Computed values

SnAlRu₂ (space group P4/mmm, No. 123) by r²SCAN => product of resistivity and electron mean free path along the least favourable axis 13.0 ×10⁻¹⁶ Ω m²
La2CoZnN (space group P4/mmm) by r²SCAN => electronic density of states at the Fermi level N(EF) 0.49 per eV per atom
ordered Cs₀.₇₅K₀.₂₅Cl (space group Cmmm, No. 65) by r2SCAN+rVV10 => hole effective mass along [100] 1.9 m0, effective hole mass along the crystallographic c axis 2.0 m0, hole effective mass along the b axis 3.3 m0
ordered Cs₀.₅K₀.₅LiSe (space group P4mm, No. 99) by HSE06 => calculated direct band gap 3.29 eV, calculated electronic band gap Eg with SOC included 3.06 eV, calculated SOC-corrected minimum direct gap 3.15 eV